Calculated properties

Crystal; Space group; Theory; Result
Y5Co2Au; I4/mcm, #140; r²SCAN; "maximum local spin magnetic moment μ_spin within a sphere 1.23 μB; total energy of the lowest non-AM ordering minus that of the lowest AM ordering -28 meV per magnetic atom"
Ag2MnSnTe4; I-42m, #121; r2SCAN+rVV10; maximum local spin magnetic moment μ_spin within a sphere 4.35 μB